First-principles data

When NiSr$_3$N$_2$O [P4/mmm] is calculated with HSE06 hybrid DFT (remark: not the ground state), the calculated band gap E$_g$ is 2.02 eV.